{"formula": "Hf2TaPb3O9", "sg": "#164", "xc": "MACE-MPA-0 (machine-learned potential)", "shear modulus (Hill average) [GPa]": 61.32, "Young's modulus (Hill average) [GPa]": 163.6, "elastic constant C11 [GPa]": 234.4, "elastic constant C12 [GPa]": 125.0, "elastic constant C13 [GPa]": 128.7, "elastic constant C33 [GPa]": 241.0}
{"formula": "FeRhF", "sg": "P2/m", "xc": "DFT (r2SCAN)", "resistivity times mean free path along worst axis [×10⁻¹⁶ Ω m²]": 337}